Computed values

Nb3Rh (space group Pm-3n), -2% biaxial strain in the (111) plane | PBEsol | electronic DOS in a window of about ±0.2 eV centered on the Fermi energy 0.804 states/eV per atom | elastic strain energy 12.47 meV per atom | mean biaxial stress (tension positive) -6.139 GPa